DFT results

Within r²SCAN+D4, SiSe (Pnma) is found to have a bulk modulus of 24 GPa. Within MACE-MPA-0 (machine-learned potential), Sc₄ZrNi₅ (P4/mmm) is found to have a bulk modulus of 108 GPa. inverse trirutile Cr₂WO₆ was studied in r²SCAN+U+rVV10, where its bulk modulus equals 239 GPa. Within r2SCAN, YMg₈Ni₄ (I4/mmm) is found to have a bulk modulus of 70 GPa. SrPbF₆ (R3̄) was studied in PET-MAD-S 1.6+D3(BJ) (machine-learned potential), where its bulk modulus equals 51 GPa. Within r2SCAN, Y₃Pd₂Al₉ (Immm) is found to have a bulk modulus of 93 GPa. ZrNb₂Pd₃Zn₆ (Imm2) was studied in PET-MAD-S 1.6 (machine-learned potential), where its bulk modulus equals 140 GPa. ScPt₇ (Fm3̄m) was studied in PBEsol, where its bulk modulus equals 254 GPa. Ni₃GeSi (P6̄m2) was studied in PBEsol, where its bulk modulus equals 190 GPa. MgMnIn₄Se₈ (R3m) was studied in r²SCAN+rVV10, where its bulk modulus equals 62 GPa. Within r2SCAN, Be₂(BO₃)I (R3̄c) is found to have a bulk modulus of 85 GPa. Ba₂InTaO₆ (Fm3̄m) was studied in r²SCAN+rVV10, where its bulk modulus equals 165 GPa. Within r²SCAN+rVV10, C₂₈H₃₂CdN₂O₄P₂S₄ (P1̄) is found to have a bulk modulus of 11 GPa. Ti₂Ta₅ (C2/m) was studied in r2SCAN, where its bulk modulus equals 168 GPa. CdGeAsP (Cc) was studied in r2SCAN, where its bulk modulus equals 67 GPa. FePS (P2₁/c) was studied in r2SCAN, where its bulk modulus equals 170 GPa.